Computed values

[r2SCAN] Ga2PAs in P3m1: minimum optical phonon frequency ω_min at the Γ point (imaginary modes negative) = 43.28 cm⁻¹
[PET-MAD-S 1.6 (machine-learned potential)] GeSi2C2Sn in P3m1, #156: minimum optical phonon frequency ω_min at the Γ point (imaginary modes negative) = 102.7 cm⁻¹
[r2SCAN+rVV10 with HSE06 band edges] Fm-3m NaF(100) on F-43m TmNiSb(110), fit 2 (remark: 4f levels left out): valence band lineup (NaF measured from TmNiSb) = -6.97 eV, conduction band lineup (NaF measured from TmNiSb) = 1.48 eV
[r2SCAN] LaMg2Ag2Sn2 in R-3m, #166: average interband ε₂ between 800 and 2500 nm = 13
[r2SCAN] CsNaCeF6 in P-31c: cesium 5p occupation number per atom = 6.0, occupied Cs 5p band centre relative to the VBM = -3.81 eV, cerium 5d occupation number per atom = 1.2, occupied Ce 5d band centre relative to the VBM = -1.62 eV, cerium 4f occupation number per atom = 0.8, occupied Ce 4f band centre relative to the VBM = -0.65 eV
[r2SCAN] Sr6In5Ga in Cmmm, #65: gallium 4p occupation number per atom = 2.7, normalized first moment of the occupied Ga 4p projected density of states about EF = -1.12 eV
[r2SCAN] Ni9Cu2Ga in P4/mmm, #123: Drude plasma frequency = 4.99 eV, root mean square (RMS) electron velocity on the Fermi surface = 3.77 ×10⁵ m/s, interconnect figure of merit ρλ = 9.03 ×10⁻¹⁶ Ω m², smallest principal plasma frequency = 4.87 eV, ωp,max = 5.04 eV, ρλ product along the best axis = 8.70 ×10⁻¹⁶ Ω m²
[r2SCAN+rVV10] xenotime YPO4: atomisation energy per atom = 6.57 eV per atom